We ran r²SCAN on SnHgCu2Se3S (No. 8) and found that its magnetic moment is 0.00 μB/formula unit. We ran HSE on Mn2RhIr5Zr8 (No. 8) (remark: another spin order may be lower) and found that its total magnetic moment is 6.68 μB/formula unit. We ran r²SCAN on calcium ruthenium trioxide (No. 182) and found that its magnetic moment is 0.00 μB/formula unit. We ran r²SCAN on YMn3O5 (P63/mmc) and found that its total spin moment is 0.00 μB/formula unit. When Pb2FeO2F2 (I4/mmm) is calculated with HSE03 (remark: another spin order may be lower), the total magnetic moment is 4.00 μB per formula unit. When IrTiSr2O6 (No. 12) is calculated with r²SCAN, the total magnetic moment per formula unit is 1.0 μB. We ran r2SCAN+rVV10 on Cs2TlBiBr6 (I4/m) and found that its net moment is 0.00 μB/formula unit. We ran r²SCAN on Pu2H3Cl (No. 164) and found that its net magnetic moment is 0.00 μB per formula unit. When La6IrO12 (R-3) is calculated with B1WC (remark: other calculations of this phase find no net moment), the magnetic moment is 1.00 μB per formula unit. We ran PBE+U on Cu3Mn4YO12 (No. 204) and found that its magnetic moment per formula unit is 15.94 μB. When FeMo2Mg2O8 (No. 64) is calculated with PBE+U (remark: another spin order may be lower), the total magnetic moment is 2.00 μB/formula unit. We ran r²SCAN on Bi2Sn4In3Au3 (No. 156) and found that its magnetic moment per formula unit is 0.00 μB. When Ca6ZrO8 (Fm-3m) is calculated with r2SCAN0, the magnetic moment is 0.00 μB per formula unit. We ran r²SCAN on LiAlS2 (I-42d) and found that its total spin moment is 0.00 μB per formula unit. We ran r²SCAN on PtRuTb2 (No. 225) (remark: 4f moments left out) and found that its total magnetic moment is 0.00 μB per formula unit. When MnO (P42/mmc) is calculated with revPBE (remark: not the ground state), the net magnetic moment per f.u. is 3.59 μB.